First-principles data

## griceite (lithium fluoride)
PBE+D3 results
cell volume: 64.55 Å³
number of atoms in the cell: 8

## Pd₂AgSn₈ (C2/m, #12)
PBEsol results
cell volume (Z = 2): 517.7 Å³

## Rh₄P₄Se₃S (R3, #146)
BEEF-vdW results
cell volume (hexagonal axes): 599.5 Å³
number of atoms in the cell: 36

## TaNb₃S₈ (P3̄m1, #164)
rVV10 results
cell volume (12 atoms): 239.6 Å³
volume per atom: 19.96 Å³

## Zr8Tc (C2/m)
r2SCAN results
cell volume (Z = 2): 400.1 Å³

## Co₆Mn₅Fe (C2/m, #12)
MEAM (force field) results
cell volume (Z = 2): 275.5 Å³

## Sr₅Ag₄In (P4/mmm, #123)
r2SCAN results
cell volume (10 atoms): 304.1 Å³

## Ti₅Ta₂C₂N₆ (P1, #1)
r2SCAN results
cell volume (15 atoms): 156.0 Å³

## PtZn₂Si (P6₃/mmc, #194)
r2SCAN+SOC results
cell volume: 120.0 Å³
number of atoms in the cell: 8

## Cu3InAlBi3 (P3m1)
r2SCAN+rVV10 results
cell volume: 179.8 Å³
number of atoms in the cell: 8

## 211 MAX phase Ta₂AlC
MS2 results
cell volume (8 atoms): 112.8 Å³

## layered perovskite La₂Ag₂Ti₃O₁₀
LDA results
cell volume: 401.1 Å³
number of atoms in the cell: 34

## CoHfS₃ (R3̄m, #166)
r2SCAN+rVV10 results
cell volume (hexagonal axes): 610.5 Å³
number of formula units Z: 6

## Fr2Rh3O4 (Fmmm)
r2SCAN results
cell volume (36 atoms): 796.7 Å³

## manganese(III) oxide (Iba2, #45)
r2SCAN+rVV10 results
cell volume: 205.6 Å³
number of atoms in the cell: 20
volume per atom: 10.28 Å³

## Ba₅CuC₂O₂ (Immm, #71)
r2SCAN results
cell volume: 629.6 Å³
number of formula units Z: 2